Computed values

formula, space group, theory, result
LaOs2Al2B, "P4/mmm, tetragonal", vdW-DF, unit cell volume (6 atoms) 105.4 Å³
CaZrN2, R-3m, HSE06, "unit cell volume (hexagonal axes, Z = 3) 158.1 Å³; volume per atom 13.18 Å³"
Ag7AsS6, "P2_13, cubic", RPBE, unit cell volume (Z = 4) 1296 Å³
CdPbHg6Se8, "Pm, monoclinic", r2SCAN, unit cell volume (Z = 1) 491.6 Å³
ScSe2, "P-1, triclinic", HSE06+D3, unit cell volume (Z = 2) 152.8 Å³
K2CdSn, "P6_3/mmc, hexagonal", r2SCAN, unit cell volume 286.8 Å³; number of atoms in the cell 8
BeMgZn2Te4, "P-42m, tetragonal", PBEsol+U+D3(BJ)-ATM, unit cell volume (8 atoms) 214.7 Å³
CdIn2SnP4, "I-42m, tetragonal", r2SCAN, unit cell volume 409.8 Å³; number of atoms in the cell 16
WB26N27, "Cm, monoclinic", r2SCAN, unit cell volume (Z = 2) 1013 Å³
Ru4OsIr3, "Cmmm, orthorhombic", PBE, unit cell volume (Z = 2) 225.8 Å³
HfPd3, "Pm-3m, cubic", r2SCAN, unit cell volume (4 atoms) 63.08 Å³
LiBaCl3, "Pnma, orthorhombic", r2SCAN0, unit cell volume (Z = 4) 490.8 Å³; volume per atom 24.54 Å³
Cd3AsBr3, "P-4m2, tetragonal", r2SCAN, unit cell volume 218.3 Å³; number of atoms in the cell 7; volume per atom 31.19 Å³
Ga2AlPSb2, "P3m1, trigonal", PET-OMat-S (machine-learned potential), unit cell volume 162.0 Å³; number of atoms in the cell 6
anatase titanium dioxide, "I4_1/amd, tetragonal", BEEF-vdW, unit cell volume (12 atoms) 141.7 Å³; volume per atom 11.81 Å³
AgSb2Cl12, P-1, HSE06+D3(BJ), unit cell volume (15 atoms) 384.4 Å³
C15 CaAl2, Fd-3m, r2SCAN, unit cell volume 510.6 Å³; number of formula units Z 8; volume per atom 21.28 Å³
PoSbBr, "P3m1, trigonal", r2SCAN+D3(BJ), unit cell volume 101.5 Å³; number of atoms in the cell 3
AlScIn2N4, "Cmmm, orthorhombic", WC, unit cell volume (16 atoms) 183.1 Å³
HgSe, P43, r2SCAN, unit cell volume 618.2 Å³; number of formula units Z 8
Ti3SnO8, "Immm, orthorhombic", HSE06, unit cell volume (24 atoms) 257.8 Å³
NaTaS3, Amm2, PET-OMat-S (machine-learned potential), unit cell volume 235.6 Å³; number of atoms in the cell 10
Ti6MoBi2, "P-62m, hexagonal", r2SCAN, unit cell volume 172.2 Å³; number of atoms in the cell 9
Ag2HgSnS2Se2, Fmm2, PET-OMAD-S (machine-learned potential), unit cell volume (Z = 4) 818.0 Å³